First-principles data

We ran r²SCAN+rVV10 on Cd1 Na2 Se2 (P2₁/c, #14) and found that its volume of the unit cell is 499.2 Å³, its number of formula units Z is 4 and its volume per atom is 24.96 Å³.